Computed values

Within PBEsol, orthorhombic Hf3 N8 Sn3 [Imm2, #44] is found to have a conventional cell volume of 368.3 Å³ and a number of atoms in the cell of 28.
Within PBE+U, monoclinic B3 Ca4 Gd1 O10 [Cm, #8] is found to have a conventional cell volume (Z = 2) of 462.2 Å³ and a volume per atom of 12.84 Å³.
Within PET-OMat-S (machine-learned potential), marcasite-type nickel diselenide is found to have a conventional cell volume of 108.5 Å³ and a number of atoms in the cell of 6.
Fe7Co2 [P-3m1] was studied in PET-OMat-S (machine-learned potential), where its conventional cell volume (9 atoms) equals 103.5 Å³.